When Sn3SiO8 (Immm) (element: Si) is calculated with r2SCAN, harmonic, the r2SCAN rms vibrational amplitude of Si per Cartesian direction at 298 K is 0.062 Å.